First-principles data

Task: estimate the DFT-r2SCAN result for BaPt3Al2 (P6/mmm).
Answer: net magnetic moment 0.00 μB per formula unit